## AgIr(SO₄)₂ (C2/m, #12), iridium-site vacancy, defect formation energy minimized over growth conditions
r²SCAN with HSE06 band edges results
remark: further charges may be stable
formation energy for E_F in the middle of the band gap: 0.04 eV

## RbBaScSi₃O₉ (P2₁/c, #14), zirconium substituting for scandium, defect formation energy minimized over growth conditions
r²SCAN with HSE06 band edges results
remark: further charges may be stable
formation energy for E_F in the middle of the band gap: -0.87 eV

## germanium(II) oxide (GeO) (Pca2₁, #29), aluminum substituting for germanium, defect formation energy minimized over growth conditions
r²SCAN+rVV10 with HSE06 band edges results
formation energy for E_F in the middle of the band gap: 2.68 eV

## AgCuIn₂S₄ (I4̄2m, #121), silver-on-copper antisite defect, defect formation energy minimized over growth conditions
r²SCAN with HSE06 band edges results
formation energy for E_F in the middle of the band gap: 0.18 eV